We ran DFT-r2SCAN on Y3FeAl3Sn2 in P-62m and found that its electrons per atom (filled shells, Y 4d) is 2.2, its band centre from the Fermi level (filled shells, Y 4d) is -2.18 eV, its electrons per atom (filled shells, Fe 3d) is 6.9, its band centre from the Fermi level (filled shells, Fe 3d) is -1.90 eV, its electrons per atom (filled shells, Al 3p) is 2.2 and its band centre from the Fermi level (filled shells, Al 3p) is -3.07 eV.
We ran DFT-r2SCAN on the complex formed by a C dopant on an O site and a Ge dopant on an In site (CO–GeIn) in bixbyite In2O3 in Ia-3 (remark: the host may rearrange around C_O–Ge_In(+7); C_O–Ge_In(+7) may not be converged; the host may rearrange around C_O–Ge_In(+5); C_O–Ge_In(+5) may not be converged) and found that its transition level above valence band (+7/+5) is -0.02 eV.
When C16H6O10Ti2 in I4122 is calculated with r2SCAN+rVV10, the field gradient Vzz (Ti) is -6.25 ×10²¹ V/m², the field gradient's asymmetry (Ti) is 0.20, the quadrupole coupling size (Ti) is 37.3 MHz and the highest NQR line (Ti) is 7.97 MHz.
When GdY7O12 in I212121 (at 600 K) is calculated with DFT-r2SCAN, the cubic forces at classical thermal displacements percent of harmonic is 20, the four phonon percent of heat carrying phonons scattering is 4 and the tunnelling percent of conductivity is 16.
When BaPd4SbAs2 in P4/mmm is calculated with DFT-r2SCAN, the density is 8.44 g/cm³, the hydrostatic bulk modulus is 91.7 GPa, the longitudinal sound speed is 3.86 km/s, the transverse sound speed is 1.72 km/s, the mean sound speed is 1.94 km/s and the Debye temperature is 211 K.
We ran rev-vdW-DF2 on SnY4S7 in P-3m1 (in the SnBi4S7 lattice) and found that its computed smallest direct gap is 1.508 eV.
When Sn2PbSi in C2 (on the lattice of Sn2GeSi) is calculated with PET-MAD-S 1.6 (machine-learned potential) (remark: without LO-TO splitting), the top optical phonon is 512 cm-1.
When KYSe2 in R3m is calculated with DFT-r2SCAN (remark: without LO-TO splitting), the top optical phonon is 218 cm-1.
When CuAgSbO3 in Pc (at 5 GPa) is calculated with DFT-HSE06, the lattice constant a is 5.999 Å, the lattice constant b is 5.716 Å, the lattice constant c is 10.32 Å, the density is 7.395 g/cm³, the mean distance to the nearest neighbour is 1.987 Å and the shortest distance from Sb to its first shell of neighbours is 1.916 Å.
When RbGdBeF6 in P21/m is calculated with DFT-r2SCAN, the effective density of valence states at 300 K is 6.6e+20 per cm³, the distance to the next valence band of its spin is 0.00 eV and the distance to the valence top of the other spin is 0.29 eV.
When beryl-type Be3Sc2Si6O18 is calculated with DFT-PBEsol, the density is 2.61 g/cm³ and the energy above competing phases is 4 meV/atom. Measurements on Be3Sc2Si6O18 (P6/mcc) find a density of 2.8 g/cm³ (bazzite).
We ran r2SCAN+rVV10 on LaPt2 (100) (Fd-3m) on top of PdS2 (001) (Pbca) and found that its shortest distance across is 2.35 Å and its interface dipole is -2.11 eV.
When NiCu2Al3 in P4/mmm is calculated with DFT-PBEsol, the volume is 12.4 Å³/atom.
When negative charge carriers (e⁻) in SbSeS5 in P1 is calculated with r2SCAN+SOC, the Seebeck coefficient at 300 K (doping 1e+18 per cm³) is -563 μV/K, the Seebeck coefficient at 300 K (doping 1e+19 per cm³) is -365 μV/K, the Seebeck coefficient at 300 K (doping 1e+20 per cm³) is -173 μV/K and the Seebeck coefficient at 300 K (doping 1e+21 per cm³) is -21 μV/K.
We ran DFT-r2SCAN on Cu2Zn2Ga in C2/m and found that its permittivity at 633 nm (ε1) is -20 and its permittivity at 633 nm (ε2) is 21.
When AuGaSe2 in I-42m is calculated with r2SCAN+rVV10, the energy above hull is 84 meV/atom, the cohesive energy is 3.43 eV/atom, the density is 6.82 g/cm³ and the formation energy with spin-orbit coupling is -0.363 eV/atom.
When Na2SnTeO6 in P21/c is calculated with DFT-r2SCAN, the bulk over shear modulus is 1.48, the longitudinal sound speed is 6.92 km/s, the transverse sound speed is 4.13 km/s, the mean sound speed is 4.57 km/s, the Debye temperature is 604 K and the minimum lattice thermal conductivity is 1.7 W/(m K).
When BaFe2(P2O7)F2 in Pmmn is calculated with r2SCAN+U, the hole mass (along a) is 28 m_e.
When negative charge carriers (e⁻) in Mg2CdO3 in P-3m1 is calculated with HSE06+SOC, the Seebeck coefficient at 600 K (doping 1e+18 per cm³) is -441 μV/K, the Seebeck coefficient at 600 K (doping 1e+19 per cm³) is -248 μV/K and the Seebeck coefficient at 600 K (doping 1e+20 per cm³) is -90 μV/K.
When Ag4GaAl in P-1 is calculated with DFT-r2SCAN, the mean Bader basin volume (Ag) is 18.0 Å³, the mean Bader basin volume (Ga) is 16.0 Å³ and the mean Bader basin volume (Al) is 11.9 Å³.
When a (100)-oriented surface of Ti3Mn2In in P4/mmm (terminated by a half layer of Ti, with Mn2In beneath) is calculated with DFT-r2SCAN, the work function is 3.55 eV.
When CaY4Au5 in P4/mmm is calculated with DFT-r2SCAN, the resistivity times mean free path along worst axis is 18.5 ×10⁻¹⁶ Ω m².
When AgHgI in Pm is calculated with r2SCAN+rVV10 shifted to the HSE06 gap, the refractive index at long wavelengths is 3.05, the electronic permittivity is 9.31, the refractive index at 589 nm is 3.51, the birefringence at long wavelengths is 0.309, the birefringence at 589 nm is 0.730 and the onset of direct absorption at 1 per μm is 1.09 eV.
When Hg2(H4TeO6)(H6TeO6)·2H2O in P-1 is calculated with r2SCAN+rVV10, the shear modulus is 11.5 GPa, the Young's modulus is 29.3 GPa, the Poisson ratio is 0.28, the density is 4.53 g/cm³, the hydrostatic bulk modulus is 19.2 GPa and the universal anisotropy index is 3.2.